DFT results

Formula & Space group & Method & Result \\
\hline
Cs2SiF6 & Fm-3m, No. 225 & r²SCAN & unit cell volume (Z = 4) 701.3 Å³ \\
Ag4CaP2 & R-3m, No. 166 & HSE12s+SOC & unit cell volume (hexagonal axes) 400.1 Å³; number of atoms in the cell 21; volume per atom 19.05 Å³ \\